Task: estimate the r2SCAN+SOC result for BaZn₂InSn (I-4m2).
Answer: unit-cell volume (10 atoms) 252.3 Å³

Q: What does HSE06 hybrid DFT give for Ba₂Al₂O₅ (Immm)?
A: The volume of the unit cell is 404.7 Å³ and the number of formula units Z is 2.

Task: estimate the DFT-LDA result for Zn₂SSe (I-42d).
Answer: volume of the unit cell 323.2 Å³, number of formula units Z 4 and volume per atom 20.20 Å³

Task: estimate the r2SCAN+SOC result for VIr₂Al₈ (Immm).
Answer: unit cell volume (Z = 2) 328.2 Å³ and volume per atom 14.92 Å³

Task: estimate the DFT-LDA result for AsGa₂AlN₄ (P-4m2).
Answer: unit cell volume 94.53 Å³ and number of formula units Z 1

Task: estimate the DFT (PBEsol) result for BaIrNiZn (R3m).
Answer: cell volume V (hexagonal axes, 12 atoms) 254.5 Å³

Q: What does r2SCAN+rVV10 give for Re2Se3Te (P-6m2)?
A: The volume of the unit cell is 263.5 Å³ and the number of formula units Z is 2.

Task: estimate the MACE-MPA-0 (machine-learned potential) result for Hf3Ti3NiAl2 (Amm2).
Answer: unit-cell volume (18 atoms) 321.7 Å³

Task: estimate the BEEF-vdW result for Rb₂CdF₂Br₂ (I4/mmm).
Answer: unit cell volume 393.4 Å³ and number of atoms in the cell 14

Q: What does DFT-LDA give for KRhS₂ (R-3m)?
A: The volume of the conventional unit cell (hexagonal axes, 12 atoms) is 272.3 Å³.

Q: What does AM05 give for Bi₃O₄Cl (P4/mmm)?
A: The volume of the unit cell (8 atoms) is 139.2 Å³ and the volume per atom is 17.40 Å³.

Q: What does r2SCAN+SOC give for Ti5VNiPd (Pmm2)?
A: The unit cell volume (8 atoms) is 119.9 Å³.

Task: estimate the PET-OMat-S (machine-learned potential) result for MgHf₂Au₃ (P4/mmm).
Answer: unit cell volume (6 atoms) 114.3 Å³ and volume per atom 19.05 Å³

Q: What does PBE+U give for KNa7Mn2O6 (C2/m)?
A: The volume of the unit cell is 543.4 Å³ and the number of atoms in the cell is 32.

Q: What does MACE-MPA-0 (machine-learned potential) give for SrTiPd₂Al (I-4m2)?
A: The unit cell volume is 207.0 Å³, the number of formula units Z is 2 and the volume per atom is 20.70 Å³.

Task: estimate the HSE06 hybrid DFT result for Mg₂SeS (R-3m).
Answer: cell volume V (hexagonal axes) 227.0 Å³, number of formula units Z 3 and volume per atom 18.92 Å³

Q: What does SevenNet-0 (machine-learned potential) give for Au3NbTe4 (P-42m)?
A: The cell volume is 241.8 Å³, the number of formula units Z is 1 and the volume per atom is 30.22 Å³.

Task: estimate the r2SCAN+rVV10 result for Cs₁₀O₃Br₄ (I4/mmm).
Answer: unit-cell volume (Z = 2) 1310 Å³ and volume per atom 38.53 Å³

Task: estimate the RPBE result for sphalerite zinc telluride.
Answer: cell volume V (Z = 4) 246.0 Å³

Q: What does DFT-LDA give for TaWSe₄ (P-6m2)?
A: The cell volume (6 atoms) is 120.5 Å³.

Task: estimate the r2SCAN meta-GGA result for CaY₄N₄ (I4/m).
Answer: volume of the unit cell (18 atoms) 302.8 Å³ and volume per atom 16.82 Å³

Q: What does r2SCAN meta-GGA give for KBaHfNbO₆ (F-43m)?
A: The unit cell volume is 548.4 Å³ and the number of atoms in the cell is 40.

Task: estimate the r2SCAN+rVV10 result for KSc₂PS₂ (R-3m).
Answer: volume of the unit cell (hexagonal axes) 387.7 Å³ and number of atoms in the cell 18

Q: What does r2SCAN+rVV10 give for KIr2Sb2 (I4/mmm)?
A: The unit cell volume is 247.1 Å³ and the number of formula units Z is 2.